r2SCAN run on tetragonal NdFe₂Ge₂ (I4/mmm) finished: EFG Vzz (Fe) = -0.65 ×10²¹ V/m², η of the EFG at Fe = 0.00, EFG Vzz (Ge) = 8.03 ×10²¹ V/m², η of the EFG at Ge = 0.00, unsigned quadrupole coupling constant (QCC) of Ge = 38.1 MHz, maximum germanium nuclear quadrupole resonance (NQR) frequency = 6.34 MHz
r2SCAN run on orthorhombic ScTiNi₂H₆ (Amm2) finished: EFG Vzz (Sc) = -1.78 ×10²¹ V/m², η of the EFG at Sc = 0.50, unsigned quadrupole coupling constant (QCC) of Sc = 9.49 MHz, maximum scandium nuclear quadrupole resonance (NQR) frequency = 1.98 MHz, EFG Vzz (Ti) = 1.40 ×10²¹ V/m², η of the EFG at Ti = 0.52